Calculated properties

NiNb2O6 (C2/m) was studied in r2SCAN+U, where its energy offset ΔE to the next same-spin valence band equals 0.25 eV.

Within DFT (r2SCAN), Ca1 Sc2 Se3 (Immm, No. 71) is found to have a theoretical E_gap of 0.00 eV.

Ti2TaNb (F-43m) was studied in DFT (r2SCAN), where its plasma frequency ω_p equals 5.78 eV, its RMS Fermi velocity equals 4.35 ×10⁵ m/s, its figure of merit ρ_0λ equals 6.76 ×10⁻¹⁶ Ω m² and its spin polarization P of the electric current equals 21 %.

Within hybrid DFT (HSE06), a vacancy of Sn next to interstitial H in rutile SnO2 (P42/mnm) (remark: v_Sn–H_i can rearrange into a lower defect; v_Sn(-4) may not be converged; v_Sn can rearrange into a lower defect) is found to have a binding energy of the complex for V_Sn′′′′ + H_i^{•} -> (V_Sn-H_i)′′′ (> 0 is attractive) of 3.37 eV.